First-principles data

Within r²SCAN, MnRhAs2 (#164) is found to have a Mn-site V_zz of -3.95 ×10²¹ V/m², a η_Q(Mn) of 0.01, an absolute value of eQV_zz/h at the manganese nucleus of 31.6 MHz, a highest nuclear quadrupole resonance frequency of manganese of 9.47 MHz, a Rh-site V_zz of 2.16 ×10²¹ V/m² and a η_Q(Rh) of 0.01. Nb4W5 (1 0 0) (#139) (4.8 Å thick) was studied in r²SCAN, where its workfunction equals 3.84 eV. Rb2VBrCl6 (C2) was studied in r2SCAN+rVV10, where its E_hull equals 85 meV atom⁻¹, its cohesive energy E_c equals 3.26 eV/atom and its density ρ equals 3.06 g cm⁻³. Within LDA, SrCu2O4 (#88) (remark: doubtful) is found to have a direction-averaged hole mass m_h (harmonic mean) of 6.303 m_e. Within r²SCAN, Y2Ni3AuGe4 (#115) is found to have an ε′(633 nm) of -1.8 and an ε_2 at 633 nm of 13. Zr4O5N2 (#108) was studied in r²SCAN, where its κ_ph,a (300 K, r2SCAN BTE) equals 6.58 W m⁻¹ K⁻¹, its r2SCAN lattice thermal conductivity κ_L in the b direction at room temperature from the phonon Boltzmann equation equals 6.58 W m⁻¹ K⁻¹, its c-axis lattice thermal conductivity at room temperature from the Boltzmann transport equation with r2SCAN equals 7.09 W m⁻¹ K⁻¹, its phonon MFP at 50% of cumulative κ_L at room temperature from the Boltzmann transport equation with r2SCAN equals 84.2 nm, its Tr(κ_L)/3 of the isotopically pure material at room temperature (BTE, r2SCAN functional) equals 6.77 W m⁻¹ K⁻¹ and its four-phonon contribution to the total scattering rate of heat-carrying phonons at room temperature (BTE, r2SCAN) equals 3.9 %. Within r²SCAN, Y2MgAu4Si3 (P-4m2) is found to have an Y-site V_zz of 4.02 ×10²¹ V/m², a η_Q(Y) of 0.91, a Mg-site V_zz of -0.70 ×10²¹ V/m², a η_Q(Mg) of 0.00, an absolute value of eQV_zz/h at the magnesium nucleus of 3.36 MHz and a highest nuclear quadrupole resonance frequency of magnesium of 1.01 MHz. Holes in the valence band of Cu2WO4 (#2) was studied in HSE06 + SOC (remark: The holes are so heavy that they may hop rather than move in bands, which the calculation assumes), where its S (300 K, doping 1e+18 cm⁻³) equals 729 uV/K, its S (300 K, doping 1e+19 cm⁻³) equals 531 uV/K, its S (300 K, doping 1e+20 cm⁻³) equals 332 uV/K and its S (300 K, doping 1e+21 cm⁻³) equals 130 uV/K. Within r²SCAN, ThIn3 (1 0 0) (#221) (outermost layer ThIn, subsurface 2 In) is found to have a workfunction of 3.33 eV. Zr4MnPdP2 (#6) was studied in GGA-PBEsol, where its magnetic moment equals 0.21 Bohr magnetons per atom. C5H5N2NaO4 (#2) was studied in r2SCAN and r2SCAN+rVV10, where its electronic contribution to the dielectric constant equals 2.88, its lattice contribution to the static dielectric constant equals 1.88, its RI equals 1.70, its birefringence Δn equals 0.501, its sub-bandgap reflectance equals 0.067 and its optical polarizability equals 16.0 Å³ per formula unit. Within r2SCAN+rVV10, K3AuCl6 (#14) is found to have an average K Bader charge of 0.86 e, an average Au Bader charge of 0.85 e and an average Cl Bader charge of -0.57 e.